First-principles data

crystal  symmetry  method  result  observed
Br1 La3 O4  R-3m, No. 166  DFT (r2SCAN)  volume 20 Å³/atom  -
Mg1 S4 Y2  Cmc21, No. 36  DFT (r2SCAN)  density 3.62 g/cm³; energy above competing phases 20 meV/atom; cohesive energy 5.29 eV/atom  density 3.63 g/cm³ (MnY2S4 type, X-ray)
Mo2O6·H2O  P21  r²SCAN+rVV10  theoretical least direct gap 3.25 eV  -
AsP  Pnma  vdW-DF-cx  density 4.35 g/cm³; energy above competing phases 56 meV/atom; states at Fermi level 0.04 per eV per atom  -